Simulation summary

formula & symmetry & case & method & Cu magnetic moment (topmost sites, within atomic spheres) [μB] \\
\hline
C14H28Cu2O20 & P-1 & (011) surface, ending in H (out of H3O2) over half a plane of O, 2 H (out of H4O), H, H2O (out of H4O), half a plane of O, CuO, O, H, H2O2 (out of H3O2) and H & r2SCAN+rVV10 & 0.70 \\